First-principles data

La40O60 glass, potassium in an interstitial position, site average, Fermi energy at the valence-band edge, relative to body-centred cubic potassium
functional: r2SCAN meta-GGA
remark: the same calculation in HSE06 failed its lab check; a learned potential made the glass
E_form for charge state +1: -1.58 eV
E_form for charge state 0: 1.70 eV

Si42.86N57.14 glass, indium replacing silicon, average over substitution sites, Fermi energy at Ev, relative to tetragonal indium and elemental silicon
functional: r2SCAN meta-GGA
remark: the same calculation in HSE06 failed its lab check in oxides; a learned potential made the glass
E_form for charge state 0: 4.56 eV
E_form for charge state -1: 4.87 eV
E_form for charge state -2: 7.52 eV
E_form for charge state -3: 10.32 eV

Hf33.33O66.67 glass, bromine replacing oxygen, site average, EF = 0 at the valence band edge, reference phases: solid Br2, O2 molecule
functional: r2SCAN meta-GGA
remark: the same calculation in HSE06 failed its lab check; a learned potential made the glass
E_form for charge state +1: 2.19 eV
E_form for charge state 0: 5.93 eV
E_form for charge state -1: 9.70 eV

Ta28.57O71.43 glass, germanium replacing tantalum, mean over sites, Fermi level at the valence band's top, against Ge and bcc Ta
functional: r2SCAN meta-GGA
remark: the same calculation in HSE06 failed its lab check; a learned potential made the glass
E_form for charge state 0: 6.62 eV
E_form for charge state -1: 7.07 eV
E_form for charge state -2: 10.88 eV
E_form for charge state -3: 13.42 eV